First-principles data

non-crystalline Ca0.4Si0.38Al0.22OxNy (N/(N+O) = 0.33) was studied in r²SCAN+rVV10 (remark: a learned potential made the glass), where its average Born effective charge of Al equals 2.58 e, its average Born effective charge of Ca equals 2.37 e, its average Born effective charge of N equals -2.25 e, its average Born effective charge of O equals -1.95 e and its average Born effective charge of Si equals 2.92 e. Ba3Lu4O9 (R32) ((0001)-plane biaxial strain: -1%) was studied in r²SCAN, where its E(ε) − E(0) equals 2.756 meV/atom and its direction-averaged in-plane stress σip (positive for tension) equals -2.722 GPa. H in an interstitial position (H(i)) in MgZnSe2 (Pmn2_1) was studied in r²SCAN+rVV10 with HSE06 band edges, where its (+/-) thermodynamic transition level above the valence band edge equals 1.64 eV and its (+/-) thermodynamic transition level below the conduction band edge equals 1.34 eV. BaMn4O7 (P6_3/m) was studied in SevenNet-0 (machine-learned potential) (remark: not the ground state), where its elastic constant C44 equals 27.81 GPa, its νH equals 0.355, its polycrystalline longitudinal elastic wave velocity vl equals 5.252 km/s, its vt (polycrystal) equals 2.487 km/s and its elastic Debye temperature θD equals 345.8 K. Within r²SCAN, Sr2V2O7 (P-1) (at 300 K) is found to have a κL,a of 2.1 W/m-K, a lattice contribution to the b-axis thermal conductivity of 1.6 W/m-K and a phonon thermal conductivity parallel to c of 1.6 W/m-K. Within HSE, a Pm-on-Mo substitution (Pm(Mo)) in α-molybdenum(IV) telluride (remark: further charges may be stable) is found to have a zero-phonon transition energy for electron capture by the q = 0 defect of 0.80 eV, a relaxation energy for electron capture in charge state 0 of 0.07 eV, a PL peak position for radiative electron capture by the 0 charge state of 0.73 eV and a 300 K emission peak width (FWHM) for capture of a CBM electron by the 0 charge state of 0.14 eV. rock-salt cadmium(II) telluride (Fm-3m) was studied in r²SCAN+rVV10, where its number of 4d electrons per cadmium atom in filled states equals 10, its EF-referenced center of mass of the occupied Cd 4d partial DOS equals -8.61 eV, its number of 5s electrons per tellurium atom in filled states equals 1.9, its EF-referenced center of mass of the occupied Te 5s partial DOS equals -10.88 eV, its number of 5p electrons per tellurium atom in filled states equals 5.0 and its EF-referenced center of mass of the occupied Te 5p partial DOS equals -2.23 eV. Within r²SCAN + SOC, electrons as charge carriers in K2ZnTe2 (Ibam) is found to have a thermopower S with 1e+18 carriers/cm³ at 900 K of -644 uV/K, a thermopower S with 1e+19 carriers/cm³ at 900 K of -447 uV/K, a thermopower S with 1e+20 carriers/cm³ at 900 K of -254 uV/K and a thermopower S with 1e+21 carriers/cm³ at 900 K of -101 uV/K.